Simulation summary

r2SCAN+rVV10 predicts that tetragonal Mg2In2Bi (space group P4/mbm, tetragonal) has a distance between the nearest magnesium and indium atoms of 2.96 angstrom and a Bi–Bi nearest-neighbor distance of 3.24 angstrom.

DFT (r2SCAN) predicts that the (001) facet of monoclinic Ir2GeSiP2 (space group Pm, monoclinic) (remark: may be polar) has a surface energy of 1.71 J m⁻².

PBEsol+DMFT predicts that Co7Ag (space group Fm-3m) (on the lattice of Rh7Ag) has a maximum long-time d-shell magnetic moment in the paramagnetic phase of 1.895 μ_B and a highest instantaneous on-site magnetic moment of the d electrons of 1.994 μ_B.

SOGGA predicts that the neutral V_Cu defect (3-fold site) in trigonal Sr3Cu4As4 (space group P-3m1, trigonal) (vs. pure elements, 33 atoms/cell) (remark: doubtful: it includes the strain energy of another functional's geometry) has an E_form of 0.71 eV.

DFT (r2SCAN) predicts that monoclinic Rb2N2Cl (space group C2/m, monoclinic) has an energy separation from the first inflection point to the first maximum of 0.5 eV.

DFT (r2SCAN) predicts that KZnScS3 (space group Cmcm) has an E(VB) − E(VB−1) of 0.01 eV.

DFT (r2SCAN) gives rhombohedral Mg2RuZn3 (space group R-3m, rhombohedral) a bulk elastic modulus of 102 GPa.

DFT (r2SCAN) gives the (11-20) facet of epsilon-TaN (space group P-62m, hexagonal) (2 N termination above N and, on the other side, 3 Ta termination above N) a mean E_surf of 2.90 J m⁻² and a mean direction-averaged surface stress (tensile positive) of 2.8 N/m.

Boltzmann equation in PET-MAD, on a structure that the potential relaxed and DFT didn't predicts that monoclinic LiCaN (space group P2_1/c, monoclinic) (temperature: 300) has a relative coherence contribution to the lattice thermal conductivity at room temperature (BTE, machine-learned potential) of 33.10 %, a 4-phonon scattering normalised by total scattering for heat-transporting modes at room temperature (phonon Boltzmann equation, MLFF) of 10.1 %, a phonon mean free path at 50% cumulative lattice thermal conductivity at room temperature (BTE, machine-learning potential) of 9.5 nm, a κ_lat (a axis, 300 K, MLIP-BTE) of 1.68 W/mK, a κ_lat along the b axis at room temperature from the phonon Boltzmann equation with a machine-learned potential of 2.39 W/mK and a κL,c(300 K) from MLIP + phonon BTE of 2.06 W/mK.

hybrid DFT (HSE06) predicts that cubic Ba2ZrPoO6 (space group Fm-3m, cubic) has a calculated smallest valence-to-conduction band separation at the same k-point of 3.99 eV.

DFT-PBEsol predicts that tetragonal Fe2BiO (space group I4_1/amd, tetragonal) has a unit cell dimension a of 4.703 angstrom, a unit cell dimension c of 11.54 angstrom, a crystal density of 8.762 g/cm³ and a mean nearest-neighbor separation of 2.145 angstrom.

r2SCAN+rVV10 predicts that trigonal CsRbNaSb (space group P-3m1, trigonal) has a main component Vzz of the EFG tensor at Cs of -2.48 ×10²¹ V/m², a (Vxx − Vyy)/Vzz at the Cs site of 0.00, a magnitude of e²qQ/h at the Cs site of 0.206 MHz, a highest-frequency Cs NQR line of 0.044 MHz, a main component Vzz of the EFG tensor at Rb of -1.38 ×10²¹ V/m² and a (Vxx − Vyy)/Vzz at the Rb site of 0.00.